DFT results

With DFT-r2SCAN, we obtain for BaCu(PO$_{4}$)F (P2$_{1}$2$_{1}$2$_{1}$, no. 19) (600 K) a cubic forces at classical thermal displacements percent of harmonic of 20, a four phonon percent of heat carrying phonons scattering of 18 and a tunnelling percent of conductivity of 43. With r²SCAN with HSE06 band edges, we obtain for the V$_{Zr}$ defect in ordered BaZr$_{0.75}$Ti$_{0.25}$O$_{3}$ (I4mm, no. 107) (2a (0, 0, 0.25)) (remark: By its imaginary polar vibration the perfect crystal would distort at 0 K, and these numbers are for the undistorted form) a unpaired electrons (charge +3) of 1, a unpaired electrons (charge 0) of 0.00 and a unpaired electrons (charge -4) of 0.00. With DFT-HSE06, we obtain for ordered InSb$_{0.5}$P$_{0.5}$ (P-4m2, no. 115) a calculated least direct gap of 0.35 eV, a calculated band gap with spin-orbit coupling of 0.16 eV, a density of 5.27 g/cm³ and an energy above competing phases of 56 meV/atom. Calculations on Ba$_{2}$MgAg$_{3}$As$_{4}$ (P-4m2, no. 115) with DFT-r2SCAN yield a reflectance (450 nm) of 37 %, a reflectance (550 nm) of 36 %, a reflectance (633 nm) of 31 % and a reflectance (650 nm) of 29 %.